CoTi<sub>2</sub> (No. 227), Nb<sub>Ti</sub> center (6-fold site), site fraction 1/16; DFT-HSE06; DOS within ~0.4 eV of E<sub>F</sub> 0.669 states/eV per atom
Pb<sub>2</sub>Ga<sub>2</sub>KCs (No. 99); OFR2; DOS within ~0.4 eV of E<sub>F</sub> 0.315 states/eV per atom
RuFeBaO<sub>6</sub> (No. 149); DFT-PBEsol (remark: doubtful); DOS within ~0.4 eV of E<sub>F</sub> 0.447 states/eV per atom; G<sub>H</sub> 39.52 GPa; Hill-averaged Young's modulus 105.1 GPa; frequency of the highest optical mode at Γ in the computed cell 657.7 cm-1; maximum local spin moment 1.688 Bohr magnetons; mixing energy relative to BaRu<sub>2</sub>O<sub>6</sub> and BaFe<sub>2</sub>O<sub>6</sub> in the P-31m structure -28.91 meV per atom
SrCa5Mg4 (P4/mmm); HISS; DOS within ~0.4 eV of E<sub>F</sub> 0.744 states/eV per atom
Au<sub>2</sub>AgMg<sub>3</sub>Ca<sub>6</sub> (No. 65); DFT-r2SCAN; DOS within ~0.4 eV of E<sub>F</sub> 0.696 states/eV per atom; G<sub>H</sub> 16.37 GPa; Hill-averaged Young's modulus 42.21 GPa; frequency of the highest optical mode at Γ in the computed cell 196.6 cm-1; mixing energy relative to Ca<sub>2</sub>MgAu and Ca<sub>2</sub>MgAg in the P4/mmm structure -1.188 meV per atom; Hill-averaged Poisson ratio 0.290
PtAgB (No. 164), under uniaxial strain of -1% in the [11-20] direction; DFT-HSE06 (remark: doubtful: the cells may differ in a second way, such as a distortion that only some of them made, so their differences needn't come from the stated change); DOS within ~0.4 eV of E<sub>F</sub> 0.312 states/eV per atom
GaInAg<sub>2</sub>Y<sub>4</sub> (No. 166), V<sub>Y</sub><sup>0</sup> center (14-fold site), 32-atom supercell; DFT-HSE06; DOS within ~0.4 eV of E<sub>F</sub> 0.443 states/eV per atom
SrAgIBr5 (P1); DFT (LDA); DOS within ~0.4 eV of E<sub>F</sub> 0.389 states/eV per atom; mixing energy relative to SrAgBr<sub>6</sub> and SrAgI<sub>6</sub> in the P-1 structure 27.04 meV per atom